Calculated properties

Within r2SCAN with HSE06 band edges, a Ga-on-Si substitution in Fe3Al2Si3 in #2 (Wyckoff position 2i (0.46, 0.59, 0.65), at the chemical potential limit that most favours the defect) (remark: further charges may be stable) is found to have an E_form at the VBM (q = -1) of 0.53 eV.